Formula & Space group & Case & Functional & Result \\
\hline
AsBePSi & Cc & evaluated at temperature T = 600 K & r2SCAN meta-GGA & 50% thermal conductivity accumulation frequency 80 cm^-1; 90% thermal conductivity accumulation frequency 150 cm^-1 \\
indium sesquitelluride & Imm2 & evaluated at temperature T = 300 K & r²SCAN+rVV10 & 50% thermal conductivity accumulation frequency 32 cm^-1; 90% thermal conductivity accumulation frequency 58 cm^-1 \\
B$_3$F$_3$Li$_2$O$_4$ & P2$_1$2$_1$2$_1$ & evaluated at temperature T = 300 K & r2SCAN meta-GGA & 50% thermal conductivity accumulation frequency 51 cm^-1; 90% thermal conductivity accumulation frequency 610 cm^-1 \\
lithium hexafluoroarsenate(V) & R$\bar{3}$ & evaluated at temperature T = 300 K & r2SCAN meta-GGA & 50% thermal conductivity accumulation frequency 62 cm^-1; 90% thermal conductivity accumulation frequency 118 cm^-1 \\
AlB$_6$O$_{18}$Sr$_6$Y & R$\bar{3}$ & evaluated at temperature T = 300 K & r2SCAN meta-GGA & 50% thermal conductivity accumulation frequency 57 cm^-1; 90% thermal conductivity accumulation frequency 145 cm^-1 \\
Sr2Sb2O5 & Pnma & at 300 K & r2SCAN meta-GGA & 50% thermal conductivity accumulation frequency 40 cm^-1; 90% thermal conductivity accumulation frequency 118 cm^-1 \\
Mg2GeSe4 & Pnma & at 600 K & r2SCAN meta-GGA & 50% thermal conductivity accumulation frequency 42 cm^-1; 90% thermal conductivity accumulation frequency 88 cm^-1 \\
NiO$_{10}$Te$_2$V$_2$ & P$\bar{1}$ & evaluated at temperature T = 300 K & r²SCAN+U & 50% thermal conductivity accumulation frequency 62 cm^-1; 90% thermal conductivity accumulation frequency 243 cm^-1 \\
Ni(ClO4)2 & R-3 & at 300 K & r²SCAN+rVV10 & 90% thermal conductivity accumulation frequency 174 cm^-1 \\
HfPd$_4$Sb$_4$Zr$_2$ & I$\bar{4}$2m & evaluated at temperature T = 600 K & r2SCAN meta-GGA & 50% thermal conductivity accumulation frequency 41 cm^-1; 90% thermal conductivity accumulation frequency 98 cm^-1 \\
CoMgO$_6$Te & P$\bar{3}$1c & evaluated at temperature T = 600 K & r²SCAN+U & 50% thermal conductivity accumulation frequency 90 cm^-1; 90% thermal conductivity accumulation frequency 232 cm^-1 \\
hexagonal cadmium(II) telluride & - & evaluated at temperature T = 300 K & r²SCAN+rVV10 & 50% thermal conductivity accumulation frequency 25 cm^-1; 90% thermal conductivity accumulation frequency 67 cm^-1 \\
HgIn$_4$P$_4$S & R3m & evaluated at temperature T = 600 K & r²SCAN+rVV10 & 50% thermal conductivity accumulation frequency 69 cm^-1; 90% thermal conductivity accumulation frequency 132 cm^-1 \\
AlN$_3$Sr$_3$ & P6$_3$/m & evaluated at temperature T = 600 K & r2SCAN meta-GGA & 50% thermal conductivity accumulation frequency 49 cm^-1; 90% thermal conductivity accumulation frequency 123 cm^-1 \\
CdI2-type VCl2 & P-3m1 & at 600 K & r²SCAN+U+rVV10 & 50% thermal conductivity accumulation frequency 76 cm^-1; 90% thermal conductivity accumulation frequency 138 cm^-1 \\